Formula  Symmetry  Case  Functional  Energy relative to the Pm-3m structure [meV/atom]
cubic BaSnO3  Pm-3m  started as Amm2  rigid-ion Morse (force field)  0.00